{"compound": "Ti2MoGe", "space_group": "P4/mmm", "method": "r2SCAN", "cell volume per atom [Å3/atom]": 15.4}
{"compound": "tetragonal Ba4Sn3MoO12", "space_group": "I4/mmm", "method": "r2SCAN+U", "largest on-site spin moment (sphere-integrated) [μ_B]": 1.12}
{"compound": "trigonal YCrNpO6", "space_group": "P-31c", "method": "r2SCAN", "distance to the convex hull [meV per atom]": 27, "cohesive energy (E_coh) [eV per atom]": 6.35, "volumetric mass density [g/cc]": 6.72, "DFT+SOC formation energy [eV per atom]": -3.159}
{"compound": "orthorhombic MoCoRh5Al", "space_group": "Pmmm", "method": "r2SCAN", "minimum optical phonon frequency ω_min at the Γ point (imaginary modes negative) [cm-1]": 121.5}
{"compound": "tetragonal YCoGe3", "space_group": "I4mm", "method": "r2SCAN", "ε2^inter(0.5 eV)": 29, "ε2^inter(0.75 eV)": 45, "ε2^inter(1 eV)": 24, "ε2^inter(1.25 eV)": 29, "ε2^inter(1.5 eV)": 43, "ε2^inter(2 eV)": 27}
{"compound": "trigonal La2LuS3", "space_group": "P-3m1", "method": "r2SCAN", "lanthanum 5d density of states at the Fermi energy per eV per lanthanum atom": 0.77, "lanthanum 4f density of states at the Fermi energy per eV per lanthanum atom": 0.20, "lutetium 5d density of states at the Fermi energy per eV per lutetium atom": 0.53, "lutetium 4f density of states at the Fermi energy per eV per lutetium atom": 0.002, "sulfur 3p density of states at the Fermi energy per eV per sulfur atom": 0.063}
{"compound": "monoclinic K3La2PrS6", "space_group": "C2/m", "method": "r2SCAN+rVV10", "electric field gradient (EFG) Vzz at lanthanum nuclei [×10²¹ V/m²]": 5.46, "asymmetry parameter η of the La EFG tensor": 0.00, "abs(CQ) for La [MHz]": 27.2, "maximum lanthanum nuclear quadrupole resonance (NQR) frequency [MHz]": 5.83}
{"compound": "orthorhombic Rb2AuBr", "space_group": "Cmcm", "method": "PBEsol", "theoretical electronic band gap [eV]": 0.23}
{"compound": "monoclinic CsLiTlCl3", "space_group": "P2_1/m", "method": "r2SCAN+SOC", "SOC-induced valence-band spin splitting [meV]": 0.00, "spin-splitting parameter α of the valence band [eV Å]": 0.00, "conduction-band spin splitting Δc [meV]": 0.00, "spin-splitting coefficient α for conduction electrons [eV Å]": 0.00}
{"compound": "trigonal BaGe4O9", "space_group": "P321", "system": "Fe replacing Ge, 1a site (0, 0, 0), most favorable growth conditions for the defect", "method": "r2SCAN with HSE06 band edges", "remark": "further charges may be stable", "E_form at the VBM (q = -1) [eV]": 3.56, "E_form at the VBM (q = -2) [eV]": 8.77}
{"compound": "monoclinic ordered ReSi0.5Ge0.5", "space_group": "P2_1", "method": "r2SCAN", "formation energy per atom [eV per atom]": -0.05}
{"compound": "rhombohedral Rb2PbHgCl6", "space_group": "R-3", "method": "r2SCAN+rVV10", "distance to the convex hull [meV per atom]": 40, "cohesive energy (E_coh) [eV per atom]": 2.94, "volumetric mass density [g/cc]": 4.27, "DFT+SOC formation energy [eV per atom]": -1.573}